Within DFT-PBE, tetragonal SrC2 (I4/mmm) (+3% uniaxial strain along [110]) is found to have a lowest zone-center optical phonon frequency (negative if imaginary) of 139.0 cm⁻¹.
layered LiRhO2 (+1.6% uniaxial strain along [11-20]) was studied in PW91, where its lowest zone-center optical phonon frequency (negative if imaginary) equals 148.0 cm⁻¹.
CaF2-type NiSi2 (+1.5% shear strain between [001] and [110]) was studied in PET-OMAD-S (machine-learned potential), where its lowest zone-center optical phonon frequency (negative if imaginary) equals 307.0 cm⁻¹.
GaAlSb2 (P3m1) was studied in DFT-PBEsol, where its lowest zone-center optical phonon frequency (negative if imaginary) equals 40.64 cm⁻¹.
Within PET-OMat-S (machine-learned potential), GaInBP3 (P3m1) is found to have a lowest zone-center optical phonon frequency (negative if imaginary) of 59.75 cm⁻¹, a κ_l,avg (300 K) of 7.190 W/(m K), a lattice thermal conductivity κ_⊥ (normal to c) at 300 K of 6.961 W/(m K), a lattice thermal conductivity κ_L along c at 300 K of 7.650 W/(m K) and a mean phonon thermal conductivity κ_ph at 300 K, excluding phonon-isotope scattering of 7.240 W/(m K).
TaWMo2 (No. 225) was studied in DFT (r2SCAN), where its lowest zone-center optical phonon frequency (negative if imaginary) equals 165.7 cm⁻¹, its λ_e-ph equals 0.241 and its electron MFP at 300 K equals 18.54 nm.
Within GFN1-xTB (tight binding), hcp Ag (No. 194) is found to have a lowest zone-center optical phonon frequency (negative if imaginary) of 65.74 cm⁻¹.
LiPt (No. 187) was studied in DFT-PBEsol, where its lowest zone-center optical phonon frequency (negative if imaginary) equals 203.9 cm⁻¹, its phonon-limited basal-plane resistivity at 300 K equals 3.240 μΩ-cm, its phonon-limited resistivity along the c axis at 300 K equals 11.57 μΩ-cm, its λ_e-ph equals 0.188 and its electron MFP at 300 K equals 25.59 nm.
PdAgSnSb (No. 156) was studied in DFT-PBEsol, where its lowest zone-center optical phonon frequency (negative if imaginary) equals 80.69 cm⁻¹, its phonon-limited basal-plane resistivity at 300 K equals 12.17 μΩ-cm, its phonon-limited resistivity along the c axis at 300 K equals 21.41 μΩ-cm, its λ_e-ph equals 0.483 and its electron MFP at 300 K equals 8.853 nm.
Within DFT-PBE, Hg2ZnS2Se (P3m1) is found to have a lowest zone-center optical phonon frequency (negative if imaginary) of 22.86 cm⁻¹.
Sr2ZnN2 (I4/mmm) was studied in DFT-PBEsol, where its lowest zone-center optical phonon frequency (negative if imaginary) equals 110.2 cm⁻¹, its κ_l,avg (300 K) equals 6.425 W/(m K), its lattice thermal conductivity κ_⊥ (normal to c) at 300 K equals 5.840 W/(m K), its lattice thermal conductivity κ_L along c at 300 K equals 7.594 W/(m K) and its mean phonon thermal conductivity κ_ph at 300 K, excluding phonon-isotope scattering equals 6.576 W/(m K).
Within DFT-PBEsol, TiMo2Pt (No. 131) is found to have a lowest zone-center optical phonon frequency (negative if imaginary) of 58.91 cm⁻¹.
HfRhCoAl (No. 99) was studied in DFT-PBEsol, where its lowest zone-center optical phonon frequency (negative if imaginary) equals 134.4 cm⁻¹, its phonon-limited basal-plane resistivity at 300 K equals 21.99 μΩ-cm, its phonon-limited resistivity along the c axis at 300 K equals 41.44 μΩ-cm and its electron MFP at 300 K equals 8.664 nm.
YAlN2 (No. 156) was studied in DFT-PBEsol, where its lowest zone-center optical phonon frequency (negative if imaginary) equals 169.9 cm⁻¹, its direction-averaged optical dielectric constant equals 6.256, its average linear CTE at 300 K equals 4.818 ×10⁻⁶ K⁻¹, its α_⊥c(300 K) equals 7.667 ×10⁻⁶ K⁻¹, its α_c at 300 K equals -0.882 ×10⁻⁶ K⁻¹ and its Gruneisen gamma at 300 K equals 0.913.
half-Heusler TiPdGe was studied in rSCAN, where its lowest zone-center optical phonon frequency (negative if imaginary) equals 204.5 cm⁻¹.
WGeTi (No. 107) was studied in DFT-PBEsol, where its lowest zone-center optical phonon frequency (negative if imaginary) equals 175.5 cm⁻¹, its phonon-limited basal-plane resistivity at 300 K equals 51.25 μΩ-cm, its phonon-limited resistivity along the c axis at 300 K equals 30.45 μΩ-cm, its λ_e-ph equals 0.384 and its electron MFP at 300 K equals 4.579 nm.